First-principles data

[r2SCAN+rVV10 with HSE06 band edges] Se1 Te1 Zn2 (Cm, monoclinic), fluorine-for-selenium substitution, 2a site (0.18, 0, 0.05), most favorable growth conditions for the defect: E_form at the VBM (q = +1) = 0.43 eV, E_form at the VBM (q = 0) = 2.17 eV, E_form at the VBM (q = -1) = 3.03 eV
[r2SCAN with HSE06 band edges] Al7BN8 (Cm), N vacancy, site 2a at 0.42 0 0.67, in the growth that favours it most: E_form at the VBM (q = +3) = -3.49 eV, E_form at the VBM (q = +2) = -2.68 eV, E_form at the VBM (q = +1) = -1.47 eV, E_form at the VBM (q = 0) = 2.70 eV, E_form at the VBM (q = -1) = 7.25 eV, E_form at the VBM (q = -2) = 12.37 eV
[r2SCAN with HSE06 band edges] Ag1 Al1 Hg2 S4 (I-42m, tetragonal), strontium-for-silver substitution, under the most favorable growth conditions for the defect: E_form at the VBM (q = +1) = -0.21 eV, E_form at the VBM (q = 0) = 1.34 eV
[r2SCAN+rVV10 with HSE06 band edges] antimony thiophosphate (P-1, triclinic), fluorine-for-sulfur substitution, Wyckoff 2i, x = 0.24, y = 0.63, z = 0.66, growth conditions giving the defect its lowest formation energy: E_form at the VBM (q = +1) = -0.65 eV, E_form at the VBM (q = 0) = 1.27 eV, E_form at the VBM (q = -1) = 2.54 eV
[r2SCAN+rVV10 with HSE06 band edges] Al3 Ga1 Sb4 (P-43m, cubic), oxygen-for-antimony substitution, under the most favorable growth conditions for the defect (remark: further charges may be stable): E_form at the VBM (q = +1) = 2.79 eV, E_form at the VBM (q = 0) = 3.44 eV, E_form at the VBM (q = -1) = 3.98 eV
[r2SCAN with HSE06 band edges] 15R-SiC (R3m), C on Si's site, site 3a at 0 0 0.27, in the growth that favours it most: E_form at the VBM (q = 0) = 3.29 eV
[r2SCAN with HSE06 band edges] Cu2ZnIn2S5 (Cm), N on S's site, site 2a at 0.3 0 0.53, in the growth that favours it most: E_form at the VBM (q = 0) = 2.42 eV, E_form at the VBM (q = -1) = 2.51 eV
[r2SCAN with HSE06 band edges] dolomite calcium magnesium carbonate, magnesium self-interstitial, under the most favorable growth conditions for the defect (remark: further charges may be stable): E_form at the VBM (q = +2) = -2.38 eV, E_form at the VBM (q = +1) = 1.16 eV, E_form at the VBM (q = 0) = 5.82 eV
[r2SCAN with HSE06 band edges] Be2C (Fm-3m), C vacancy, in the growth that favours it most (remark: further charges may be stable): E_form at the VBM (q = +2) = 0.79 eV, E_form at the VBM (q = +1) = 2.36 eV
[r2SCAN with HSE06 band edges] Sr4Hf3SnO12 (P-1), N on O's site, site 2i at 0.22 0.28 0.46, in the growth that favours it most: E_form at the VBM (q = 0) = 2.92 eV, E_form at the VBM (q = -1) = 5.17 eV
[r2SCAN with HSE06 band edges] La2ScAlO6 (P21/c), La on Sc's site, in the growth that favours it most (remark: further charges may be stable): E_form at the VBM (q = +2) = 2.12 eV, E_form at the VBM (q = +1) = 1.88 eV, E_form at the VBM (q = 0) = 2.68 eV
[r2SCAN with HSE06 band edges] Ag1 As1 O4 Sr1 (Cmcm, orthorhombic), strontium-site vacancy, in equilibrium with the competing phases the host would decompose into (remark: further charges may be stable): E_form at the VBM (q = 0) = 2.39 eV, E_form at the VBM (q = -1) = 3.17 eV, E_form at the VBM (q = -2) = 4.20 eV